We ran PBEsol+U on CoSnO₃ in R3̄, No. 148 and found that its total spin moment is 0.00 μB per formula unit.
When BaSr₂In₆O₁₂ in P6̄, No. 174 is calculated with HSE06, the total spin moment is 0.00 μB per formula unit.
We ran r2SCAN on NiZnP in P4/nmm, No. 129 and found that its total spin moment is 0.00 μB per formula unit.
We ran PBE+U on Rb₂K₂Mn₃O₆ in C2/m, No. 12 (remark: another spin order may be lower) and found that its total spin moment is 11.00 μB per formula unit.